At the r2SCAN+rVV10 level, TaTi₅Fe₂ [P4̄m2] shows a cell volume of 118.2 Å³, a number of formula units Z of 1 and a volume per atom of 14.78 Å³.